DFT results

Calculations on Sr3Cu2Si3 (Cmcm) with r2SCAN yield a mean Bader basin volume (Sr) of 20.0 Å³, a mean Bader basin volume (Cu) of 20.8 Å³ and a mean Bader basin volume (Si) of 29.7 Å³.
Calculations on Ge on Cu's site in Cu2GeS3 (Imm2) (in the growth that favours it most) with r2SCAN with HSE06 band edges (remark: further charges may be stable) yield a formation energy with Fermi level in mid gap of 1.60 eV.
With r2SCAN, we obtain for the (101) surface of BaNiSn3 (I4mm) (ending in Sn over Ni and, on the other side, ending in Ba over Sn and Sn) a mean surface energy of 0.80 J/m² and a mean tensile surface stress averaged over directions of 1.2 N/m.
With r2SCAN, we obtain for LaYNb (P4/nmm, #129) a plasma frequency of 3.32 eV, a rms Fermi velocity of 3.37 ×10⁵ m/s, a resistivity times mean free path of 16.6 ×10⁻¹⁶ Ω m², a lowest plasma frequency of 2.51 eV, a highest plasma frequency of 3.66 eV and a resistivity times mean free path along best axis of 13.9 ×10⁻¹⁶ Ω m².
Calculations on Mo3S4 (R-3, #148) with r2SCAN yield a net magnetic moment of 0.00 μB per atom.
With HSE06 + SOC, we obtain for hole carriers in Bi3CuS5 (C2/m, #12) a Seebeck coefficient at 300 K (doping 1e+18 per cm³) of 444 μV/K, a Seebeck coefficient at 300 K (doping 1e+19 per cm³) of 248 μV/K, a Seebeck coefficient at 300 K (doping 1e+20 per cm³) of 79 μV/K and a Seebeck coefficient at 300 K (doping 1e+21 per cm³) of 52 μV/K.
With r2SCAN+rVV10, we obtain for Na3AgU2Se6 (C2/m, #12) a formation energy of -1.34 eV per atom.
Calculations on Ta3VGe2C2 (P3m1, #156) with r2SCAN yield a bulk modulus of 214 GPa.